compound & symmetry & theory & cell volume V (Z = 2) [Å³] \\
\hline
Sc4AsTe3 & I4/mmm & r2SCAN+rVV10 & 385.4 \\